{"formula": "Mo2Co", "sg": "I4/mcm", "xc": "r²SCAN", "cell volume [Å³]": 165.9, "number of formula units Z": 4}
{"formula": "In2NAs", "sg": "P3m1", "xc": "GGA-PBE", "unit cell volume [Å³]": 89.09, "number of formula units Z": 1}
{"formula": "K2NbO3F", "sg": "I4mm", "xc": "r²SCAN", "cell volume V (Z = 2) [Å³]": 214.6}
{"formula": "CaZr2Ru2", "sg": "I4/mmm", "xc": "r²SCAN", "unit cell volume (Z = 2) [Å³]": 220.3}
{"formula": "In2Ga2SbBi3", "sg": "Pm", "xc": "optB88-vdW", "cell volume (Z = 1) [Å³]": 242.1, "volume per atom [Å³]": 30.27}
{"formula": "CsSbSe3", "sg": "P-1", "xc": "optB86b-vdW", "volume of the unit cell [Å³]": 340.9, "number of atoms in the cell": 10}
{"formula": "La15AuO24", "sg": "I4/m", "xc": "HSEsol", "volume of the unit cell [Å³]": 1322, "number of formula units Z": 2}
{"formula": "Hf2Zr2Pd", "sg": "C2/m", "xc": "r²SCAN", "unit cell volume (Z = 2) [Å³]": 207.4}
{"formula": "cubic NbC", "xc": "rSCAN", "unit cell volume (Z = 4) [Å³]": 91.13, "volume per atom [Å³]": 11.39}
{"formula": "W5B21", "sg": "P63/m", "xc": "HSEsol", "unit cell volume [Å³]": 433.7, "number of atoms in the cell": 52}
{"formula": "NiTi3S6", "sg": "R-3", "xc": "r²SCAN", "unit cell volume (hexagonal axes) [Å³]": 515.4, "number of atoms in the cell": 30}
{"formula": "Cu3In", "sg": "P63/mmc", "xc": "GGA-PBEsol", "cell volume V (8 atoms) [Å³]": 109.0, "volume per atom [Å³]": 13.62}